Simulation summary

Calculations on Ca2LaPt9 (R-3m) with DFT-r2SCAN yield a bare conduction-electron plasma energy Ep of 3.53 eV, a lowest unscreened intraband plasma energy over electric-field directions of 2.71 eV, a Q_LSP (−ε′/ε″) at 633 nm of 0.34, a solar energy absorption of an opaque layer of 37 %, a fraction of daylight transmitted by a 10-nm-thick film of 21 % and a width of the hyperbolic region of 0.00 eV.

Calculations on CaTiIr2Si (I-4m2) with DFT-r2SCAN yield a bare conduction-electron plasma energy Ep of 3.65 eV, a lowest unscreened intraband plasma energy over electric-field directions of 3.52 eV, a lowest plasmon frequency of 15.28 eV, a solar energy absorption of an opaque layer of 49 %, a fraction of daylight transmitted by a 10-nm-thick film of 31 % and a width of the hyperbolic region of 0.00 eV.